At the r2SCAN with HSE06 band edges level, a substitutional carbon impurity at the arsenic site (CAs) in Ga8SbAs7 (F-43m, cubic) (24g (0.0, 0.25, 0.25)) shows a transition level above valence band (0/-1) of 0.03 eV and a transition level below conduction band (0/-1) of 0.88 eV.
According to HSE06 hybrid DFT, a lithium vacancy (VLi) in Na2LiN3H6 (P42/m, tetragonal) (remark: further charges may be stable) has a transition level above valence band (0/-1) of 0.73 eV and a transition level below conduction band (0/-1) of 3.26 eV.
According to HSE06 hybrid DFT, a substitutional magnesium impurity at the copper site (MgCu) in CdCu2SiSe3S (Cm, monoclinic) (remark: further charges may be stable) has a transition level above valence band (+1/0) of 1.66 eV and a transition level below conduction band (+1/0) of 0.02 eV.
According to HSE06 hybrid DFT, a niobium vacancy (VNb) in tetragonal NbYO4 has a transition level above valence band (+2/+1) of 1.16 eV, a transition level below conduction band (+2/+1) of 4.29 eV, a transition level above valence band (+1/0) of 2.05 eV, a transition level below conduction band (+1/0) of 3.40 eV, a transition level above valence band (0/-1) of 2.20 eV and a transition level below conduction band (0/-1) of 3.26 eV.
According to HSE06 hybrid DFT, a substitutional chromium impurity at the gallium site (CrGa) in AlGaP2 (R3m, rhombohedral) has a transition level above valence band (+1/0) of 0.32 eV, a transition level below conduction band (+1/0) of 1.94 eV, a transition level above valence band (0/-1) of 1.16 eV, a transition level below conduction band (0/-1) of 1.10 eV, a transition level above valence band (-1/-2) of 2.19 eV and a transition level below conduction band (-1/-2) of 0.07 eV.
According to r2SCAN with HSE06 band edges, a strontium self-interstitial (Sr_{i}) in TiSrO3 (R-3c, rhombohedral) (remark: By its imaginary polar vibration the perfect crystal would distort at 0 K, and these numbers are for the undistorted form) has a transition level above valence band (+2/+1) of 3.40 eV, a transition level below conduction band (+2/+1) of 0.00 eV, a transition level above valence band (+1/0) of 3.40 eV and a transition level below conduction band (+1/0) of 0.00 eV.
According to HSE06 hybrid DFT, a substitutional phosphorus impurity at the nitrogen site (PN) in Si2CN4 (Aea2, orthorhombic) (8b position, fractional coordinates 0.03, 0.09, 0.06) has a transition level above valence band (+2/+1) of 1.03 eV, a transition level below conduction band (+2/+1) of 4.76 eV, a transition level above valence band (+1/0) of 1.16 eV and a transition level below conduction band (+1/0) of 4.63 eV.
According to DD-RSH-CAM, a nitrogen vacancy (VN) in Ti2ZrMg3N6 (C2/m, monoclinic) (Wyckoff position 8j (0.25, 0.17, 0.27)) (remark: further charges may be stable; By its imaginary polar vibration the perfect crystal would distort at 0 K, and these numbers are for the undistorted form) has a transition level above valence band (+3/+2) of 1.05 eV, a transition level below conduction band (+3/+2) of 0.61 eV, a transition level above valence band (+2/+1) of 1.47 eV, a transition level below conduction band (+2/+1) of 0.19 eV, a transition level above valence band (+1/0) of 1.66 eV and a transition level below conduction band (+1/0) of 0.00 eV.
According to r2SCAN with HSE06 band edges, Si on Al's site in Ga3AlO6 (P-1) has a transition level above valence band (+1/0) of 4.59 eV and a transition level below conduction band (+1/0) of 0.04 eV.
According to HSE06 hybrid DFT, the nitrogen interstitial (N_{i}) in a-La–O (40 at.% La and 60 at.% O) (arithmetic mean over sites) (remark: this method failed its lab check; a learned potential made the glass) has a transition level above valence band (+1/0) of 2.11 eV, a transition level below conduction band (+1/0) of 2.68 eV, a transition level above valence band (0/-1) of 2.36 eV, a transition level below conduction band (0/-1) of 2.43 eV, a transition level above valence band (-1/-2) of 3.15 eV and a transition level below conduction band (-1/-2) of 1.64 eV.
At the r2SCAN+rVV10 with HSE06 band edges level, a substitutional nitrogen impurity at the sulfur site (NS) in perovskite ZrBaS3 (Pnma, orthorhombic) (4c site (0.5, 0.25, 0.56)) shows a transition level above valence band (+3/+2) of 0.60 eV, a transition level below conduction band (+3/+2) of 1.21 eV, a transition level above valence band (+2/+1) of 0.67 eV, a transition level below conduction band (+2/+1) of 1.13 eV, a transition level above valence band (+1/-1) of 0.91 eV and a transition level below conduction band (+1/-1) of 0.90 eV.
At the r2SCAN+rVV10 with HSE06 band edges level, a tellurium self-interstitial (Te_{i}) in GeSb2Te4 (R3m, rhombohedral) (remark: further charges may be stable) shows a transition level above valence band (0/-2) of 0.04 eV and a transition level below conduction band (0/-2) of 0.36 eV.
According to DD-RSH-CAM, a substitutional magnesium impurity at the gallium site (MgGa) in GaIn7P8 (F-43m, cubic) has a transition level above valence band (0/-1) of 0.05 eV and a transition level below conduction band (0/-1) of 1.41 eV.
According to r2SCAN with HSE06 band edges, a carbon vacancy (VC) in Al4SiC4 (P63mc, hexagonal) (Wyckoff site 2b, x = 1/3, y = 2/3, z = 0.98) (remark: further charges may be stable) has a transition level above valence band (+2/+1) of 1.50 eV, a transition level below conduction band (+2/+1) of 0.44 eV, a transition level above valence band (+1/0) of 1.74 eV and a transition level below conduction band (+1/0) of 0.19 eV.
At the r2SCAN with HSE06 band edges level, a substitutional neodymium impurity at the sodium site (NdNa) in PtNa2H6 (Fm-3m, cubic) (remark: 4f levels left out) shows a transition level above valence band (+2/+1) of 3.38 eV, a transition level below conduction band (+2/+1) of 1.23 eV, a transition level above valence band (+1/0) of 4.11 eV and a transition level below conduction band (+1/0) of 0.49 eV.
At the r2SCAN with HSE06 band edges level, Ni on Sc's site in Sr2ScGaO5 (Ima2) shows a transition level above valence band (+1/0) of 0.83 eV, a transition level below conduction band (+1/0) of 3.68 eV, a transition level above valence band (0/-1) of 2.09 eV and a transition level below conduction band (0/-1) of 2.41 eV.
At the r2SCAN with HSE06 band edges level, a substitutional nitrogen impurity at the oxygen site (NO) in MoCu2O4 (Fddd, orthorhombic) shows a transition level above valence band (0/-1) of 0.90 eV and a transition level below conduction band (0/-1) of 1.64 eV.
According to r2SCAN with HSE06 band edges, a substitutional phosphorus impurity at the sulfur site (PS) in chalcopyrite CuBS2 has a transition level above valence band (0/-1) of 1.16 eV and a transition level below conduction band (0/-1) of 1.61 eV.
According to HSE06 hybrid DFT, an oxygen vacancy (VO) in θ-Al2O3 (4i site at (0.16, 0, 0.61)) (remark: further charges may be stable) has a transition level above valence band (+2/0) of 3.47 eV and a transition level below conduction band (+2/0) of 3.11 eV.
According to r2SCAN+rVV10 with HSE06 band edges, a substitutional lanthanum impurity at the strontium site (LaSr) in SrRa2Se3 (P-3m1, trigonal) has a transition level above valence band (+1/0) of 2.92 eV and a transition level below conduction band (+1/0) of 0.04 eV.
According to r2SCAN with HSE06 band edges, N on Si's site in Os2Si3 (Pbcn) (site 8d at 0.13 0.4 0.4) (remark: further charges may be stable) has a transition level above valence band (+1/0) of 0.84 eV, a transition level below conduction band (+1/0) of 0.59 eV, a transition level above valence band (0/-1) of 0.93 eV, a transition level below conduction band (0/-1) of 0.49 eV, a transition level above valence band (-1/-3) of 0.99 eV and a transition level below conduction band (-1/-3) of 0.43 eV.
At the r2SCAN+rVV10 with HSE06 band edges level, a sulfur vacancy (VS) in Ge8Se7S (P-1, triclinic) (remark: further charges may be stable) shows a transition level above valence band (+2/0) of 0.42 eV, a transition level below conduction band (+2/0) of 0.99 eV, a transition level above valence band (0/-1) of 0.81 eV, a transition level below conduction band (0/-1) of 0.60 eV, a transition level above valence band (-1/-2) of 0.98 eV and a transition level below conduction band (-1/-2) of 0.43 eV.
At the r2SCAN with HSE06 band edges level, K on Ba's site in BaSrMgSi2O7 (P21) (remark: further charges may be stable) shows a transition level above valence band (0/-1) of 1.59 eV and a transition level below conduction band (0/-1) of 4.71 eV.
According to r2SCAN with HSE06 band edges, a substitutional chlorine impurity at the oxygen site (ClO) in celestine (SrSO4) (4c site (0.2, 0.25, 0.54)) has a transition level above valence band (0/-1) of 3.91 eV and a transition level below conduction band (0/-1) of 4.18 eV.